Simulation summary

| compound | space group | method | result |
|---|---|---|---|
| Ba2LaTi2O7 | I4/mmm | r2SCAN+U | average volume of barium atoms by Bader partitioning 23.0 Å³; average volume of lanthanum atoms by Bader partitioning 17.8 Å³; average volume of titanium atoms by Bader partitioning 7.1 Å³; average volume of oxygen atoms by Bader partitioning 13.0 Å³ |
| hexagonal InHf4MgN2 | P-6m2 | PET-MAD-S 1.6 (machine-learned potential) | lowest zone-center optical phonon frequency (negative if imaginary) 39.53 cm^-1 |